1. triclinic RaLuFe4O7 [P1]: r²SCAN+U shifted to the HSE06 gap n(0) 2.09, electronic part of the relative permittivity (εel) 4.35, optical constant n at 589 nm 2.28, Δn (long-wavelength limit) 0.052, birefringence at 589 nm 0.266, lowest photon energy with direct absorption coefficient α_dir ≥ 1 μm⁻¹ 2.18 eV
2. CaMnIn4Se8 [R3m]: r²SCAN+rVV10 minimum Mn–Se interatomic distance 2.64 Å, minimum In–Se interatomic distance 2.66 Å, minimum Ca–Se interatomic distance 2.71 Å